We ran r2SCAN+rVV10 with HSE06 band edges on Pm-3m KTaO3(100) on Pm-3m BaSnO3(100) and found that its valence offset (film less substrate) is -1.20 eV and its conduction offset (film less substrate) is -0.358 eV. When the I4/mmm Li2CN2(101)/I41/amd CaCrO4(101) heterointerface is calculated with r2SCAN+rVV10 with HSE06 band edges, the valence offset (film less substrate) is 2.56 eV and the conduction offset (film less substrate) is 3.92 eV. When the Pbca HfO2(010)/P63mc AlN(11-20) heterointerface is calculated with r2SCAN+rVV10 with HSE06 band edges, the valence offset (film less substrate) is -0.97 eV and the conduction offset (film less substrate) is -0.61 eV. We ran r2SCAN+rVV10 with HSE06 band edges on the I4/mmm Sr4P2O(001)/Ia-3 Lu2O3(100) heterointerface and found that its valence offset (film less substrate) is 3.93 eV and its conduction offset (film less substrate) is 0.121 eV. When the Fm-3m MgSe(100)/Pnma YScO3(001) heterointerface is calculated with r2SCAN+rVV10 with HSE06 band edges, the valence offset (film less substrate) is 1.40 eV and the conduction offset (film less substrate) is -2.37 eV. When P63/mmc InSe(0001) on Ibam SiS2(100) is calculated with r2SCAN+rVV10 with HSE06 band edges, the valence offset (film less substrate) is 1.22 eV and the conduction offset (film less substrate) is -1.53 eV. We ran r2SCAN+rVV10 with HSE06 band edges on I-42d CuPN2(101) on R-3m RbTbSe2(10-14) (remark: 4f levels left out) and found that its valence offset (film less substrate) is -0.31 eV and its conduction offset (film less substrate) is 0.44 eV. When the P-4m2 InGaSb2(100) [zincblende (110)]/I-42d CuGaS2(110) heterointerface is calculated with r2SCAN+rVV10 with HSE06 band edges, the valence offset (film less substrate) is 1.05 eV and the conduction offset (film less substrate) is -1.02 eV. When the Pnma Sb2S3(100)/Pm-3m LaAlO3(110) heterointerface is calculated with r2SCAN+rVV10 with HSE06 band edges, the valence offset (film less substrate) is 1.78 eV and the conduction offset (film less substrate) is -1.31 eV. We ran r2SCAN+rVV10 with HSE06 band edges on P-3m1 HfS2(0001) on Cmcm YBO3(100) and found that its valence offset (film less substrate) is 0.27 eV and its conduction offset (film less substrate) is -5.00 eV. When the I-42m NiSi3P4(100)/I4/mmm Ba4Sb2O(001) heterointerface is calculated with r2SCAN+rVV10 with HSE06 band edges, the valence offset (film less substrate) is -0.15 eV and the conduction offset (film less substrate) is -0.20 eV. When the R-3c LaAlO3(10-14)/R-3m RbLaO2(10-14) heterointerface, fit 2 is calculated with r2SCAN+rVV10 with HSE06 band edges, the valence offset (film less substrate) is -0.781 eV and the conduction offset (film less substrate) is -0.283 eV. When the P41212 SiO2(001)/F-43m AlP(100) heterointerface, fit 2 is calculated with r2SCAN+rVV10 with HSE06 band edges, the valence offset (film less substrate) is -2.69 eV and the conduction offset (film less substrate) is 2.60 eV. When the P63/mmc WSe2(0001)/F-43m GaN(111)A heterointerface is calculated with r2SCAN+rVV10 with HSE06 band edges, the valence offset (film less substrate) is 0.63 eV and the conduction offset (film less substrate) is -0.95 eV. We ran r2SCAN+rVV10 with HSE06 band edges on the R-3m LiCoO2(0001)/R-3c Al2O3(0001) heterointerface and found that its valence offset (film less substrate) is 0.0243 eV and its conduction offset (film less substrate) is -3.92 eV. When the F-43m GaN(110)/P-3m1 SrMg2Bi2(10-11) heterointerface is calculated with r2SCAN+rVV10 with HSE06 band edges, the valence offset (film less substrate) is -2.24 eV and the conduction offset (film less substrate) is 0.20 eV.